## Nb3Zr2W3 [Immm]
r²SCAN results
longest W bond length in the first coordination shell: 3.538 Å